Simulation summary

In$_{6}$TaVO$_{8}$ (#25) / vdW-DF-C09 / volume of the unit cell: 298.4 Å³ / number of formula units Z: 1 / volume per atom: 18.65 Å³
KTaSe$_{3}$ (#221) / PBE / unit cell volume: 134.0 Å³ / number of atoms in the cell: 5 / volume per atom: 26.81 Å³